Crystal, Symmetry, Theory, Total magnetic moment per atom [μ_B/atom]
Sn-Bi compound SnBi2, R-3m, r2SCAN+rVV10, 0.00
nickel molybdenum nitride (Ni2Mo3N6), P63/mcm, DFT-r2SCAN, 0.00